At the HSE06 level, rhombohedral cesium cadmium nitrite (CsCd(NO₂)₃) [R3, rhombohedral] shows a theoretical minimum direct energy gap of 4.28 eV and a theoretical E_gap with SO coupling of 4.25 eV.